DFT results

[r²SCAN+rVV10] fluorosulfuryl azide [Cc]: shear modulus = 8 GPa, tensile modulus = 20 GPa
[r2SCAN] intermetallic GdHg3 [P6_3/mmc]: shear modulus = 17.2 GPa, tensile modulus = 47.4 GPa, Poisson coefficient = 0.38, density ρ = 13.2 g/cm3, bulk modulus B = 66.6 GPa, elastic anisotropy (universal index) = 0.47
[r2SCAN] YCdSnSbO7 [Imma]: shear modulus = 94 GPa, tensile modulus = 240 GPa
[r2SCAN] intermetallic Y3ScIr4 [P4/mmm]: shear modulus = 53.7 GPa, tensile modulus = 144 GPa, Poisson coefficient = 0.34, density ρ = 11.8 g/cm3, bulk modulus B = 147 GPa, elastic anisotropy (universal index) = 0.29